Calculated properties

| compound | symmetry | case | expt. | functional | theoretical energy gap [eV] |
|---|---|---|---|---|---|
| In4NAs3 | Amm2 | in the In4NP3 lattice | - | HSE06 | 0.0 |
| ordered GaP0.5As0.5 | P3m1 | - | GaP0.5As0.5 (alloy, F-43m): band gap = 2.05 eV | PBEsol | 0.8 |
| AgTeBr4 | Cccm | - | - | HSE06 | 0.0 |
| AgInSeTe | R3m | (0001) plane strained biaxially by +2.4%, remaining dimensions unchanged | - | TM | 0.0 |
| PaFeH5 | Immm | - | - | HSE06 | 0.5 |
| K5NaO2Se | P4/mmm | - | - | HSE06 | 2.0 |
| Li2CuBiS4 | I-42m | - | - | HSE06 | 0.9 |
| ordered MgS0.5Te0.5 | I-42d | - | - | evGW0@r2SCAN | 4.3 |